Cl2GeLa2 [P-3m1] was studied in DFT (r2SCAN), where its magnetic moment equals 0.00 μB per formula unit.
Ca2PdSr [Cmcm] was studied in DFT-PBEsol, where its magnetic moment equals 0.00 μB per formula unit.
Within DFT (r2SCAN), SrBe2H6 [I4/mmm] is found to have a magnetic moment of 0.00 μB per formula unit.
Within DFT (r2SCAN), HfAu2 [I4/mmm] (remark: the magnetic order is undecided) is found to have a magnetic moment of 0.17 μB per formula unit.
As32Cd16Ge15Th [P-4] was studied in HSEsol, where its magnetic moment equals 0.00 μB per formula unit.
Within DFT (r2SCAN), CsScTe2 [R-3m] is found to have a magnetic moment of 0.00 μB per formula unit.
Within DFT-PBEsol, bismuth ferrite (BiFeO3) [R3c] (remark: not the ground state) is found to have a magnetic moment of 3.18 μB per formula unit.
Within r²SCAN+rVV10, MgPd2Te6 [R-3] is found to have a magnetic moment of 0.00 μB per formula unit.
perovskite cerium tantalum nitride [Pnma] was studied in r²SCANh, where its magnetic moment equals 0.00 μB per formula unit.
Mg3SbN [Pm-3m] was studied in r²SCAN+rVV10, where its magnetic moment equals 0.00 μB per formula unit.
AgGe4Mn6 [R-3m] was studied in DFT-PBE (remark: another spin order may be lower), where its magnetic moment equals 14.50 μB per formula unit.
O6PtSr3Zn [R-3c] was studied in HSE06+D3, where its magnetic moment equals 0.00 μB per formula unit.
Within r²SCAN+rVV10, Ba4AgGa5Se12 [P-4] is found to have a magnetic moment of 0.00 μB per formula unit.
Within PBEsol+SOC, potassium manganese chloride (KMnCl3) [P4/mbm] (remark: not the ground state) is found to have a magnetic moment of 5.00 μB per formula unit.
Within HSE06+D3, I6Mg2V [P-31m] (remark: other calculations of this phase find no net moment) is found to have a magnetic moment of 3.00 μB per formula unit.
K4CuP2 [R-3m] was studied in N12 (remark: another spin order may be lower), where its magnetic moment equals 0.99 μB per formula unit.
hexagonal tungsten disilicide was studied in hybrid DFT (HSE06), where its magnetic moment equals 0.00 μB per formula unit.
rock salt indium monotelluride was studied in DFT (r2SCAN), where its magnetic moment equals 0.00 μB per formula unit.
Within DFT (r2SCAN), Cl2LiNa [P4/mmm] is found to have a magnetic moment of 0.00 μB per formula unit.
Within r²SCAN+D4, GaTeCl [P63mc] is found to have a magnetic moment of 0.00 μB per formula unit.
Within GAM, CoFe2Ni4 [Imm2] (remark: another spin order may be lower) is found to have a magnetic moment of 10.02 μB per formula unit.
Within r²SCANh, AgBF5 [P4/n] is found to have a magnetic moment of 0.00 μB per formula unit.
Within DFT (r2SCAN), Co2O6Te [P4_2/mnm] is found to have a magnetic moment of 0.00 μB per formula unit.
FeCoIn [I4mm] was studied in hybrid DFT (HSE06) (remark: another spin order may be lower), where its magnetic moment equals 4.80 μB per formula unit.
Rh3Sn4 [C2/m] was studied in DFT (r2SCAN), where its magnetic moment equals 0.00 μB per formula unit.
Within vdW-DF-cx, L21 AlCo2Ti is found to have a magnetic moment of 0.98 μB per formula unit.
Cl4I2K2Re [I4/mmm] was studied in r²SCAN+rVV10, where its magnetic moment equals 0.00 μB per formula unit.
BaC4K3N5O3 [P1] was studied in DFT (r2SCAN), where its magnetic moment equals 0.00 μB per formula unit.
AuO6Sc3 [P-1] was studied in r²SCAN+rVV10, where its magnetic moment equals 0.00 μB per formula unit.
Mg2ZnN2 [P42/nmc] was studied in hybrid DFT (HSE06), where its magnetic moment equals 0.00 μB per formula unit.
Within PBE+D3(BJ), S4SnV [P2/m] (remark: another spin order may be lower) is found to have a magnetic moment of 0.74 μB per formula unit.
CaNiO8Pt3 [R-3m] was studied in r²SCAN+U, where its magnetic moment equals 0.00 μB per formula unit.